Computed values

compound, symmetry, method, mean separation ⟨d⟩ between tellurium and its 4 closest neighbors [Å], mean separation ⟨d⟩ between sulfur and its 4 closest neighbors [Å]
Be4Te3S, Pm, HSE06+D3, 2.440, 2.162